DFT results

Be2C (Fm-3m) by B3LYP -> cell volume 80.52 Å³, number of atoms in the cell 12
GaInN2 (R3m) by PBEsol -> unit cell volume (hexagonal axes) 160.9 Å³, number of formula units Z 3